Simulation summary

BAs grown in a hydrogen ambient (10^−2 bar, 900 °C, anion share 1) with Be at a doping level of 10^16.5 cm⁻³ and given a post-growth anneal at 900 °C by VASP (PBEsol) → log₁₀ of the hole density in cm⁻³ 16.48, acceptor binding energy 0.0454 eV, dopant chemical potential relative to saturation -1.06 eV
Pd$_{2}$GdSi in Pnma, no. 62 by PBE → D$_{calc}$ 9.13 g/cm^3, E$_{compound}$ − E$_{competing}$ phases -34 meV/atom, cohesion energy 4.87 eV atom⁻¹, total density of states (TDOS) at E$_{F}$ 0.44 per eV per atom